Computed values

Crystal	Space group	Theory	Result
MoPd6Sn	P4/mmm	DFT (r2SCAN)	colour parameter L* 85; CIELAB red-green coordinate a* -2; CIELAB b* 4; CIELAB chroma C* 4
cubic MgZrIr₂	#225	DFT (r2SCAN)	colour parameter L* 72; CIELAB red-green coordinate a* 13; CIELAB b* -1; CIELAB chroma C* 13
orthorhombic LaNiGe₂	#63	DFT (r2SCAN)	colour parameter L* 74; CIELAB red-green coordinate a* -1; CIELAB b* 4; CIELAB chroma C* 4
SrNi2Ge2	P4/nmm	DFT (r2SCAN)	colour parameter L* 78; CIELAB red-green coordinate a* 0.00; CIELAB b* 16; CIELAB chroma C* 16
Rh2B	Pnma	DFT (r2SCAN)	colour parameter L* 83; CIELAB red-green coordinate a* 0.00; CIELAB b* 4; CIELAB chroma C* 4
tetragonal CaLaRh₅As₂	#123	DFT (r2SCAN)	colour parameter L* 80; CIELAB red-green coordinate a* 0.00; CIELAB b* 9; CIELAB chroma C* 9
Sr2Cu3GaGe4	P-4m2	DFT (r2SCAN)	colour parameter L* 74; CIELAB red-green coordinate a* 0.00; CIELAB b* -3; CIELAB chroma C* 3
rhombohedral MgIn	#166	DFT (r2SCAN)	colour parameter L* 89; CIELAB red-green coordinate a* -6; CIELAB b* -6; CIELAB chroma C* 9
MnSn2	I4/mcm	DFT (r2SCAN)	colour parameter L* 85; CIELAB red-green coordinate a* 0.00; CIELAB b* 5; CIELAB chroma C* 5
orthorhombic TaP₃	#44	DFT (r2SCAN)	colour parameter L* 70; CIELAB red-green coordinate a* 2; CIELAB b* -6; CIELAB chroma C* 6
cubic Na₁₅Pb₄	#220	DFT (r2SCAN)	colour parameter L* 78; CIELAB red-green coordinate a* -1; CIELAB b* 7; CIELAB chroma C* 7
Cu2MnAl Heusler alloy	Fm-3m	DFT (r2SCAN)	colour parameter L* 75; CIELAB red-green coordinate a* 17; CIELAB b* 25; CIELAB chroma C* 30
tetragonal Ni₉Al₃C	#123	DFT (r2SCAN)	colour parameter L* 79; CIELAB red-green coordinate a* 3; CIELAB b* 4; CIELAB chroma C* 5
hexagonal Hf₃Ir₂CuAl₃	#189	DFT (r2SCAN)	colour parameter L* 78; CIELAB red-green coordinate a* 3; CIELAB b* 2; CIELAB chroma C* 3
tetragonal Pd₇In	#139	DFT (r2SCAN)	colour parameter L* 84; CIELAB red-green coordinate a* 1; CIELAB b* 3; CIELAB chroma C* 3
Sc4C5	Pbam	DFT (r2SCAN)	colour parameter L* 64; CIELAB red-green coordinate a* 1; CIELAB b* -2; CIELAB chroma C* 2
Ti2CBi	P63/mmc	DFT (r2SCAN)	colour parameter L* 76; CIELAB red-green coordinate a* 3; CIELAB b* 7; CIELAB chroma C* 8
Mg4RhAu	C2/m	DFT (r2SCAN)	colour parameter L* 80; CIELAB red-green coordinate a* 0.00; CIELAB b* -1; CIELAB chroma C* 1
cubic TbB₆	#221	DFT (r2SCAN)	colour parameter L* 42; CIELAB red-green coordinate a* 7; CIELAB b* -25; CIELAB chroma C* 26
orthorhombic HfAu₂Zn₈	#71	DFT (r2SCAN)	colour parameter L* 83; CIELAB red-green coordinate a* -1; CIELAB b* 0.00; CIELAB chroma C* 1
V₂ZnC MAX phase	-	DFT (r2SCAN)	colour parameter L* 78; CIELAB red-green coordinate a* -4; CIELAB b* 3; CIELAB chroma C* 5
tetragonal BaCu₂P₂	#139	DFT (r2SCAN)	colour parameter L* 72; CIELAB red-green coordinate a* 1; CIELAB b* 1; CIELAB chroma C* 2
Co4Ga3Al	P4/mmm	DFT (r2SCAN)	colour parameter L* 74; CIELAB b* 5; CIELAB chroma C* 5
BaMg9Ag2	I41/amd	DFT (r2SCAN)	colour parameter L* 88; CIELAB red-green coordinate a* 2; CIELAB b* -1; CIELAB chroma C* 2
Mg2AgAu5	I4/mmm	DFT (r2SCAN)	colour parameter L* 85; CIELAB red-green coordinate a* 6; CIELAB b* 5; CIELAB chroma C* 7
NiCu3	Pm-3m	DFT (r2SCAN)	colour parameter L* 84; CIELAB red-green coordinate a* -4; CIELAB b* 2; CIELAB chroma C* 4
tetragonal TaVMn₂Fe₂Ge₂	#115	DFT (r2SCAN)	colour parameter L* 80; CIELAB red-green coordinate a* 0.00; CIELAB b* 2; CIELAB chroma C* 2
tetragonal TiRhCuZn	#119	DFT (r2SCAN)	colour parameter L* 78; CIELAB red-green coordinate a* 2; CIELAB b* 1; CIELAB chroma C* 2
rhombohedral Sc₂InP	#166	DFT (r2SCAN)	colour parameter L* 74; CIELAB red-green coordinate a* -1; CIELAB b* 0.00; CIELAB chroma C* 1
tetragonal WPd₆Al	#123	DFT (r2SCAN)	colour parameter L* 85; CIELAB red-green coordinate a* -4; CIELAB b* 1; CIELAB chroma C* 4
orthorhombic EuIrIn₄	#63	DFT (r2SCAN)	colour parameter L* 81; CIELAB red-green coordinate a* 0.00; CIELAB b* 2; CIELAB chroma C* 2
Sr2MgPt3Ge4	P-4m2	DFT (r2SCAN)	colour parameter L* 78; CIELAB red-green coordinate a* 0.00; CIELAB b* 14; CIELAB chroma C* 14